crystal  space group  functional  remark  result
NbNi₂Zn  P4/mmm  PET-OMat-S (machine-learned potential)  -  unit cell volume (Z = 1) 52.90 Å³
S₆Ta₃Y  R32  DFT-r2SCAN  -  unit cell volume (hexagonal axes) 597.6 Å³; number of formula units Z 3; volume per atom 19.92 Å³
beta-magnesium molybdate  -  r2SCAN0  -  unit cell volume 630.2 Å³; number of formula units Z 8
B₂GaIn₃Sb₆  P3m1  DFT-r2SCAN  -  volume of the conventional unit cell 338.9 Å³; number of formula units Z 1
BiSeI  Pnma  revPBE  it relaxed far from the starting structure  volume of the conventional unit cell (12 atoms) 685.9 Å³
ordered Hf₀.₂₅Zr₀.₇₅Se₂  C2/m  SevenNet-l3i5 (machine-learned potential)  doubtful: it relaxed to a cell whose proportions differ from the given one's by over 8%  unit cell volume (24 atoms) 556.5 Å³; volume per atom 23.19 Å³
AcKS₂  R3̄m  DFT-r2SCAN  -  volume of the unit cell (hexagonal axes, 12 atoms) 375.1 Å³
Cu3Zr4N4S4  R-3m  DFT-r2SCAN  -  unit cell volume (hexagonal axes, Z = 6) 1336 Å³
B₁₂MgSi₂  Pnma  DFT-r2SCAN  -  cell volume V (Z = 4) 563.4 Å³
AgHfInS₄  Imma  r2SCAN+rVV10  -  volume of the conventional unit cell (Z = 4) 620.8 Å³; volume per atom 22.17 Å³
Ag₂Cl₃Na  I4/mmm  r2SCAN+rVV10  -  cell volume V 252.2 Å³; number of formula units Z 2
La4CN  P2/m  r2SCAN+rVV10  -  unit cell volume (Z = 1) 158.9 Å³
AgZn2InTe4  I-42m  DFT-r2SCAN  -  unit-cell volume 499.5 Å³; number of formula units Z 2
AuNb₂Pt  I4/mmm  r2SCAN+rVV10  -  unit cell volume 132.4 Å³; number of formula units Z 2
Ru₂SnY₂  Immm  DFT-r2SCAN  -  cell volume 214.7 Å³; number of formula units Z 2
Hf3SiC  Cmcm  DFT-r2SCAN  -  conventional cell volume (20 atoms) 328.0 Å³; volume per atom 16.40 Å³
Ge₂SnTa₃  P3m1  DFT-PBEsol  -  volume of the unit cell 246.7 Å³; number of formula units Z 2
Na3(CO3)2  Pnnm  DFT-r2SCAN  -  volume of the conventional unit cell 269.1 Å³; number of atoms in the cell 22
LaN₄TaTi  P2₁/c  DFT-r2SCAN  -  cell volume V 348.0 Å³; number of atoms in the cell 28
IrNi₃  I4/mmm  DFT-r2SCAN  -  volume of the unit cell 92.80 Å³; number of formula units Z 2
Ag₃ScSn₄Sr₂  P4̄m2  DFT-r2SCAN  -  cell volume (10 atoms) 261.8 Å³; volume per atom 26.18 Å³
CMoNNb  C2  rSCAN  -  cell volume (16 atoms) 169.8 Å³; volume per atom 10.61 Å³
silver fluoroborate  Cmcm  DFT (LDA)  -  volume of the conventional unit cell (24 atoms) 287.5 Å³
AlO₆Sc₂Y  R3  DFT-PBEsol  -  unit-cell volume (hexagonal axes, Z = 3) 342.4 Å³
ordered NiCl₁.₅Br₀.₅  C2/m  DFT (LDA)  -  unit cell volume 463.2 Å³; number of atoms in the cell 24
Mg4Al6S13  I-43m  DFT-r2SCAN  -  unit cell volume 1126 Å³; number of atoms in the cell 46
LaAlPb2  P-3m1  DFT-PBEsol  -  conventional cell volume 233.9 Å³; number of atoms in the cell 8; volume per atom 29.24 Å³
MoS₂Se₂W  P3m1  MACE-MPA-0+D3(BJ) (machine-learned potential)  -  unit cell volume 114.8 Å³; number of formula units Z 1
BeCu₃O₅Zn  P4₂mc  r2SCAN+U  -  volume of the unit cell (20 atoms) 202.2 Å³
Y12Ni6Ge  Im-3  DFT-r2SCAN  -  unit cell volume 903.6 Å³; number of formula units Z 2
zinc-blende tin monotelluride  -  DFT-PBEsol  -  volume of the unit cell 355.9 Å³; number of formula units Z 4
cubic argentous oxide  Pn3̄m  DFT-r2SCAN  -  unit-cell volume (Z = 2) 107.6 Å³; volume per atom 17.94 Å³